{"compound": "ZnSr₂PN", "space_group": "P2₁/m, #11", "system": "temp. 300 K", "method": "r2SCAN", "Λ_median of heat-carrying phonons [nm]": 31, "median velocity of the phonons responsible for heat conduction [km s⁻¹]": 2.5, "median τ_ph (heat carriers) [ps]": 11}
{"compound": "Gd2WO6", "space_group": "P2/c", "method": "r2SCAN", "square root of the per-axis mean-square displacement (MSD) of Gd at 298 K [Å]": 0.066, "square root of the per-axis mean-square displacement (MSD) of W at 298 K [Å]": 0.056, "square root of the per-axis mean-square displacement (MSD) of O at 298 K [Å]": 0.079}
{"compound": "CdMgGe₂As₄", "space_group": "I4̄, #82", "system": "temp. 600 K", "method": "r2SCAN+rVV10", "phonon thermal conductivity (κ_ph) [W/mK]": 3.8, "lattice thermal conductivity without isotope scattering [W/mK]": 3.8, "lattice thermal conductivity including grain-boundary scattering (100 nm grains) [W/mK]": 2.1, "lattice heat diffusivity [mm²/s]": 2.3, "isochoric volumetric heat capacity [MJ/(m³ K)]": 1.65, "anharmonic phonon linewidth as a percentage of phonon frequency (weighted by heat capacity)": 2.1}
{"compound": "ZnMgCo₄Zr₂", "space_group": "Amm2, #38", "method": "PET-OMat-S (machine-learned potential)", "B_0 [GPa]": 136}